With r2SCAN+rVV10, we obtain for monoclinic Tl3Cr2PaSe6 (space group C2/m) an abs(m_spin) on Cr (SOC) of 3.38 μ_B, an abs(m_spin) on Pa (SOC) of 0.41 μ_B and a total spin magnetization with SOC of 7.87 μB per formula unit.